Pd4Pt2Si3 [Amm2]
functional: r²SCAN+rVV10
conventional cell volume: 255.1 Å³
number of formula units Z: 2

orthorhombic germanium monosulfide [Pnma]
functional: r²SCAN+D4
unit-cell volume (8 atoms): 170.1 Å³

CsScSe2 [R-3m]
functional: PBE
unit cell volume (hexagonal axes): 356.3 Å³
number of atoms in the cell: 12
volume per atom: 29.69 Å³

CaMg2Sb2 [Fdd2]
functional: r²SCAN+rVV10
unit cell volume (40 atoms): 1204 Å³
volume per atom: 30.09 Å³

ThPaSi2O8 [I-4m2]
functional: r²SCAN
cell volume (24 atoms): 318.7 Å³

V2GaC MAX phase
functional: r²SCAN
unit-cell volume: 94.16 Å³
number of formula units Z: 2

Mn2Co5Sb [Amm2]
functional: r²SCAN
cell volume V: 202.1 Å³
number of formula units Z: 2
volume per atom: 12.63 Å³

zinc germanium nitride [R3m]
functional: PBE
unit-cell volume (hexagonal axes): 145.6 Å³
number of formula units Z: 3

Cd2ZnTe3 [Imm2]
functional: PET-OMAD-S (machine-learned potential)
unit cell volume: 384.4 Å³
number of formula units Z: 2

Mg2CdZnO4 [Pm]
functional: PBEsol+D3
unit cell volume (8 atoms): 102.9 Å³

Ba3AlN3 [P2_1/c]
functional: r²SCAN
cell volume V: 551.0 Å³
number of formula units Z: 4
volume per atom: 19.68 Å³

InSb3Se2Te4 [Pm]
functional: HSE06+D3
conventional cell volume: 304.1 Å³
number of formula units Z: 1

TiW2CrN4 [P3m1]
functional: r²SCAN
conventional cell volume: 153.9 Å³
number of formula units Z: 2
volume per atom: 9.617 Å³

MgIrAgIn [P-42m]
functional: r²SCAN
unit cell volume (16 atoms): 273.0 Å³

LaZnGa2 [Cmcm]
functional: r²SCAN
unit cell volume (16 atoms): 334.9 Å³
volume per atom: 20.93 Å³

C2H10Cl2N2Pt [P4/mnc]
functional: r²SCAN+rVV10
volume of the unit cell (68 atoms): 664.4 Å³

InGaS2 [I4/mcm]
functional: MACE-MPA-0 (machine-learned potential)
volume of the conventional unit cell: 402.3 Å³
number of formula units Z: 4

ZrV3 [Fm-3m]
functional: r²SCAN+SOC
unit-cell volume (Z = 4): 246.7 Å³
volume per atom: 15.42 Å³

NbSi3C4 [R3m]
functional: SevenNet-l3i5 (machine-learned potential)
unit cell volume (hexagonal axes): 274.4 Å³
number of atoms in the cell: 24

Tl2ZnSiTe4 [I-42m]
functional: r²SCANh+SOC
cell volume: 498.5 Å³
number of atoms in the cell: 16

ZnGePAs [R3m]
functional: SevenNet-0 (machine-learned potential)
volume of the unit cell (hexagonal axes, Z = 3): 264.7 Å³

PSF3 [Pmn21]
functional: HSE06+D3
volume of the conventional unit cell: 198.5 Å³
number of atoms in the cell: 10
volume per atom: 19.85 Å³

SrHgO2 [P6_3/mmc]
functional: MACE-MPA-0 (machine-learned potential)
unit-cell volume (Z = 2): 169.9 Å³
volume per atom: 21.24 Å³

defect chalcopyrite mercury thiogallate [I-4]
functional: PBEsol
unit cell volume: 310.6 Å³
number of formula units Z: 2